DFT results

r2SCAN meta-GGA run on NiCrV₆ [Cmmm] finished: partial DOS of V 3d states at E_F per eV and V atom = 0.81, partial DOS of Cr 3d states at E_F per eV and Cr atom = 0.62, partial DOS of Ni 3d states at E_F per eV and Ni atom = 0.71
OFR2 run on ZrSrSeO₆ [P312] finished: m_e* = 0.57 m_e
r2SCAN meta-GGA run on ordered Fe₃Ga₀.₅Al₀.₅ [Cmmm] finished: E_f = -0.15 eV atom⁻¹
r2SCAN meta-GGA run on Ga₃Pt₃Sc [R3̄] finished: E_f = -0.89 eV atom⁻¹